Calculated properties

- Ge₂Si₅ (Cm, #8), arsenic substituting for germanium (site 3 of 4), 12.5% As: DFT (PBEsol) cell parameter a 12.87 angstrom, cell parameter along the b axis 3.907 angstrom, unit-cell parameter c 11.64 angstrom, average distance from the dopant site to its 4 nearest neighbors 2.437 angstrom, per-atom volume change ΔV/V0 -0.311 %
- hexagonal lanthanum oxysulfide (P-3m1, #164): DFT (PBEsol) cell parameter a 4.016 angstrom, unit-cell parameter c 6.872 angstrom, ρ_calc 5.916 g/cc, average distance from each atom to its closest neighbor 2.520 angstrom, mean bond length at the S site for 6-fold coordination 3.011 angstrom [experiment: a = 4.051, c = 6.943 Å (A-type rare earth oxide), density 5.77 g/cm³]
- MoSiC2 (P3m1): DFT (PBEsol) cell parameter a 3.094 angstrom, unit-cell parameter c 10.97 angstrom
- pyrite-type platinum diantimonide, tin substituting for antimony, 1 in 16: DFT (PBE) cell parameter a 6.549 angstrom, average distance from the dopant site to its 4 nearest neighbors 2.759 angstrom, per-atom volume change ΔV/V0 0.098 %
- InGaP₂ (P3m1, #156), +3.6% uniaxial strain along [0001]: DFT (PBEsol) cell parameter a 3.956 angstrom, unit-cell parameter c 6.829 angstrom, ρ_calc 4.422 g/cc, average distance from each atom to its closest neighbor 2.433 angstrom, minimum first-shell distance around Ga 2.404 angstrom, maximum first-shell bond length around gallium 2.419 angstrom
- body-centered cubic rubidium: DFT (PBEsol) cell parameter a 5.565 angstrom, ρ_calc 1.647 g/cc, average distance from each atom to its closest neighbor 4.820 angstrom, mean bond length at the Rb site for 8-fold coordination 4.820 angstrom [experiment: a = 5.7 Å (bcc, A2, 273 K), density 1.53 g/cm³ (bc cubic, 293 K)]
- GaAlN₂ (R3m, #160), at 3 GPa: DFT (PBEsol) cell parameter a 3.123 angstrom, unit-cell parameter c 15.29 angstrom, ρ_calc 4.812 g/cc, average distance from each atom to its closest neighbor 1.896 angstrom, minimum first-shell distance around Al 1.879 angstrom, maximum first-shell bond length around aluminum 1.898 angstrom
- zircon-type lutetium phosphate (I4₁/amd, #141): DFT (PBEsol) cell parameter a 6.795 angstrom, unit-cell parameter c 5.952 angstrom, ρ_calc 6.524 g/cc, average distance from each atom to its closest neighbor 1.665 angstrom, mean bond length at the Lu site for 8-fold coordination 2.295 angstrom [experiment: a = 6.783, c = 5.947 Å (xenotime), density 6.53 g/cm³]